Calculated properties

zincblende Si0.5Ge0.5, P_Si–As_Si complex, alloy with ordered site occupancy by DFT-HSE06 (remark: As_Si–P_Si can rearrange into a lower defect) → net spin magnetic moment m_s at defect charge +2 0 Bohr magnetons